Compound, Space group, Theory, Result
Sc5AlN6, P2/m, LDA, unit cell volume (12 atoms) 125.1 Å³
cubic SnNiScLi, F4̄3m, rVV10, unit cell volume (16 atoms) 256.2 Å³; volume per atom 16.01 Å³